According to DFT (r2SCAN), Zr5Sn [No. 65] has a Vzz(Sn) of 2.23 ×10²¹ V/m² and an EFG asymmetry (Sn) of 0.25.
According to DFT (r2SCAN), BaRh(BO3)2 [No. 148] has a Vzz(Ba) of -12.2 ×10²¹ V/m², an EFG asymmetry (Ba) of 0.27, a modulus of the barium nuclear quadrupole coupling e²Qq/h of 69.4 MHz, a highest-frequency Ba NQR line of 35.1 MHz, a Vzz(Rh) of -18.7 ×10²¹ V/m² and an EFG asymmetry (Rh) of 0.29.
According to r2SCAN+U, BaMnRuO6 [No. 149] has a Vzz(O) of -4.87 ×10²¹ V/m², an EFG asymmetry (O) of 0.98, a modulus of the oxygen nuclear quadrupole coupling e²Qq/h of 3.01 MHz and a highest-frequency O NQR line of 0.799 MHz.
According to DFT (r2SCAN), Ba3YRu2O9 [P63/mmc] has a Vzz(Y) of 0.56 ×10²¹ V/m², an EFG asymmetry (Y) of 0.00, a Vzz(Ru) of -9.57 ×10²¹ V/m², an EFG asymmetry (Ru) of 0.00, a modulus of the ruthenium nuclear quadrupole coupling e²Qq/h of 106 MHz and a highest-frequency Ru NQR line of 31.9 MHz.
According to DFT (r2SCAN), Ti2FeIn [P4/mmm] has a Vzz(Ti) of 0.82 ×10²¹ V/m², an EFG asymmetry (Ti) of 0.00, a modulus of the titanium nuclear quadrupole coupling e²Qq/h of 4.92 MHz, a highest-frequency Ti NQR line of 1.05 MHz, a Vzz(Fe) of 1.86 ×10²¹ V/m² and an EFG asymmetry (Fe) of 0.00.
At the DFT (r2SCAN) level, LaNiZnSn2 [P4/nmm] shows a Vzz(La) of 6.14 ×10²¹ V/m², an EFG asymmetry (La) of 0.00, a modulus of the lanthanum nuclear quadrupole coupling e²Qq/h of 30.6 MHz, a highest-frequency La NQR line of 6.56 MHz, a Vzz(Ni) of -1.32 ×10²¹ V/m² and an EFG asymmetry (Ni) of 0.00.
At the DFT (r2SCAN) level, BaBiIO6 [No. 149] shows a Vzz(O) of 14.0 ×10²¹ V/m², an EFG asymmetry (O) of 0.26, a modulus of the oxygen nuclear quadrupole coupling e²Qq/h of 8.65 MHz and a highest-frequency O NQR line of 2.56 MHz.
According to DFT (r2SCAN), Pd8Ga2Al [C2/m] has a Vzz(Ga) of 3.72 ×10²¹ V/m², an EFG asymmetry (Ga) of 0.86, a modulus of the gallium nuclear quadrupole coupling e²Qq/h of 15.4 MHz, a highest-frequency Ga NQR line of 8.58 MHz, a Vzz(Al) of -1.57 ×10²¹ V/m² and an EFG asymmetry (Al) of 0.07.
According to r2SCAN+rVV10, Ba4RhI2Cl [No. 10] has a Vzz(Rh) of 12.2 ×10²¹ V/m², an EFG asymmetry (Rh) of 0.33, a Vzz(Cl) of -1.82 ×10²¹ V/m², an EFG asymmetry (Cl) of 0.27, a modulus of the chlorine nuclear quadrupole coupling e²Qq/h of 3.59 MHz and a highest-frequency Cl NQR line of 1.82 MHz.
At the DFT (r2SCAN) level, Mo5Rh6Pd [No. 71] shows a Vzz(Pd) of 2.84 ×10²¹ V/m², an EFG asymmetry (Pd) of 0.25, a modulus of the palladium nuclear quadrupole coupling e²Qq/h of 45.4 MHz and a highest-frequency Pd NQR line of 13.4 MHz.
At the DFT (r2SCAN) level, La2GaAl [Amm2] shows a Vzz(Ga) of -0.96 ×10²¹ V/m², an EFG asymmetry (Ga) of 0.36, a modulus of the gallium nuclear quadrupole coupling e²Qq/h of 3.95 MHz, a highest-frequency Ga NQR line of 2.02 MHz, a Vzz(Al) of -0.56 ×10²¹ V/m² and an EFG asymmetry (Al) of 0.92.
According to DFT (r2SCAN), DyAuAl [No. 62] has a Vzz(Al) of 1.70 ×10²¹ V/m², an EFG asymmetry (Al) of 0.24, a modulus of the aluminum nuclear quadrupole coupling e²Qq/h of 6.02 MHz and a highest-frequency Al NQR line of 1.78 MHz.
At the DFT (r2SCAN) level, ScHfPt4Al2 [No. 187] shows a Vzz(Sc) of -2.57 ×10²¹ V/m², an EFG asymmetry (Sc) of 0.00, a modulus of the scandium nuclear quadrupole coupling e²Qq/h of 13.7 MHz, a highest-frequency Sc NQR line of 2.93 MHz, a Vzz(Hf) of -14.9 ×10²¹ V/m² and an EFG asymmetry (Hf) of 0.00.
According to DFT (r2SCAN), Hf2Zr3Fe2 [No. 12] has a Vzz(Hf) of -8.83 ×10²¹ V/m², an EFG asymmetry (Hf) of 0.68, a modulus of the hafnium nuclear quadrupole coupling e²Qq/h of 719 MHz, a highest-frequency Hf NQR line of 147 MHz, a Vzz(Fe) of -3.28 ×10²¹ V/m² and an EFG asymmetry (Fe) of 0.77.
According to r2SCAN+rVV10, Na2MgZr2Te6 [C2/m] has a Vzz(Na) of 0.12 ×10²¹ V/m², an EFG asymmetry (Na) of 0.65, a modulus of the sodium nuclear quadrupole coupling e²Qq/h of 0.302 MHz, a highest-frequency Na NQR line of 0.161 MHz, a Vzz(Mg) of -0.36 ×10²¹ V/m² and an EFG asymmetry (Mg) of 0.39.
At the r2SCAN+rVV10 level, Sr3YbI8 [Cm] shows a Vzz(Yb) of 3.50 ×10²¹ V/m² and an EFG asymmetry (Yb) of 0.58.
According to r2SCAN+U, β-cobalt sulfate has a Vzz(Co) of 7.85 ×10²¹ V/m², an EFG asymmetry (Co) of 0.84, a modulus of the cobalt nuclear quadrupole coupling e²Qq/h of 79.7 MHz, a highest-frequency Co NQR line of 15.8 MHz, a Vzz(S) of 0.99 ×10²¹ V/m² and an EFG asymmetry (S) of 0.80.
At the r2SCAN+rVV10 level, Ag2ScInSe4 [No. 82] shows a Vzz(Sc) of -0.65 ×10²¹ V/m², an EFG asymmetry (Sc) of 0.00, a modulus of the scandium nuclear quadrupole coupling e²Qq/h of 3.48 MHz, a highest-frequency Sc NQR line of 0.746 MHz, a Vzz(In) of -0.75 ×10²¹ V/m² and an EFG asymmetry (In) of 0.00.
According to DFT (r2SCAN), YPdCu2Ga4 [No. 166] has a Vzz(Cu) of 0.37 ×10²¹ V/m², an EFG asymmetry (Cu) of 0.00, a modulus of the copper nuclear quadrupole coupling e²Qq/h of 1.98 MHz and a highest-frequency Cu NQR line of 0.988 MHz.
According to DFT (r2SCAN), NpOS [No. 129] has a Vzz(O) of -0.60 ×10²¹ V/m², a modulus of the oxygen nuclear quadrupole coupling e²Qq/h of 0.371 MHz, a highest-frequency O NQR line of 0.111 MHz, a Vzz(S) of -3.45 ×10²¹ V/m² and an EFG asymmetry (S) of 0.11.
According to DFT (r2SCAN), Ba2La3Si3O12F [P63/m] has a Vzz(Ba) of -2.78 ×10²¹ V/m², an EFG asymmetry (Ba) of 0.00, a modulus of the barium nuclear quadrupole coupling e²Qq/h of 15.9 MHz, a highest-frequency Ba NQR line of 7.94 MHz, a Vzz(La) of 9.11 ×10²¹ V/m² and an EFG asymmetry (La) of 0.62.
According to DFT (r2SCAN), Ba2Zn2Si [No. 12] has a Vzz(Si) of 0.66 ×10²¹ V/m² and an EFG asymmetry (Si) of 0.93.
At the r2SCAN+U level, In3V2F9 [No. 167] shows a Vzz(In) of -4.90 ×10²¹ V/m², an EFG asymmetry (In) of 0.89, a modulus of the indium nuclear quadrupole coupling e²Qq/h of 91.5 MHz, a highest-frequency In NQR line of 14.2 MHz, a Vzz(V) of 8.05 ×10²¹ V/m² and an EFG asymmetry (V) of 0.00.
At the r2SCAN+U level, CsFeBP2O8(OH) [No. 14] shows a Vzz(Cs) of 5.46 ×10²¹ V/m², an EFG asymmetry (Cs) of 0.84, a modulus of the cesium nuclear quadrupole coupling e²Qq/h of 0.453 MHz, a highest-frequency Cs NQR line of 0.090 MHz, a Vzz(Fe) of 2.10 ×10²¹ V/m² and an EFG asymmetry (Fe) of 0.86.
At the DFT (r2SCAN) level, Mg2Pt3Zn2 [C2/m] shows a Vzz(Mg) of 1.72 ×10²¹ V/m², an EFG asymmetry (Mg) of 0.04, a modulus of the magnesium nuclear quadrupole coupling e²Qq/h of 8.29 MHz, a highest-frequency Mg NQR line of 2.49 MHz, a Vzz(Zn) of -5.23 ×10²¹ V/m² and an EFG asymmetry (Zn) of 0.10.
At the DFT (r2SCAN) level, Ca2Co [No. 139] shows a Vzz(Ca) of 0.43 ×10²¹ V/m², an EFG asymmetry (Ca) of 0.00, a modulus of the calcium nuclear quadrupole coupling e²Qq/h of 0.419 MHz, a highest-frequency Ca NQR line of 0.090 MHz, a Vzz(Co) of 5.22 ×10²¹ V/m² and an EFG asymmetry (Co) of 0.00.
According to r2SCAN+rVV10, La6In2NF [No. 225] has a Vzz(La) of -5.42 ×10²¹ V/m², an EFG asymmetry (La) of 0.00, a modulus of the lanthanum nuclear quadrupole coupling e²Qq/h of 27.0 MHz, a highest-frequency La NQR line of 5.78 MHz, a Vzz(In) of 0.00 ×10²¹ V/m² and a Vzz(N) of 0.00 ×10²¹ V/m².
At the r2SCAN+rVV10 level, Cd3PI2Cl [No. 6] shows a Vzz(P) of 1.31 ×10²¹ V/m², an EFG asymmetry (P) of 0.58, a Vzz(Cl) of -9.16 ×10²¹ V/m², an EFG asymmetry (Cl) of 0.24, a modulus of the chlorine nuclear quadrupole coupling e²Qq/h of 18.1 MHz and a highest-frequency Cl NQR line of 9.13 MHz.
According to DFT (r2SCAN), Ca2AlO3F [P4/nmm] has a Vzz(Al) of 1.83 ×10²¹ V/m², an EFG asymmetry (Al) of 0.00, a modulus of the aluminum nuclear quadrupole coupling e²Qq/h of 6.49 MHz, a highest-frequency Al NQR line of 1.95 MHz, a Vzz(F) of -0.32 ×10²¹ V/m² and an EFG asymmetry (F) of 0.00.
According to DFT (r2SCAN), ZrNi2ZnAl4 [No. 139] has a Vzz(Al) of 2.14 ×10²¹ V/m², an EFG asymmetry (Al) of 0.39, a modulus of the aluminum nuclear quadrupole coupling e²Qq/h of 7.58 MHz and a highest-frequency Al NQR line of 2.21 MHz.
At the DFT (r2SCAN) level, CoIr5Al6 [No. 65] shows a Vzz(Co) of -0.36 ×10²¹ V/m², an EFG asymmetry (Co) of 0.72, a modulus of the cobalt nuclear quadrupole coupling e²Qq/h of 3.66 MHz and a highest-frequency Co NQR line of 0.742 MHz.
According to DFT (r2SCAN), Sc4SnGe2 [No. 122] has a Vzz(Sc) of -0.91 ×10²¹ V/m², an EFG asymmetry (Sc) of 0.60, a modulus of the scandium nuclear quadrupole coupling e²Qq/h of 4.82 MHz, a highest-frequency Sc NQR line of 0.994 MHz, a Vzz(Sn) of 5.88 ×10²¹ V/m² and an EFG asymmetry (Sn) of 0.00.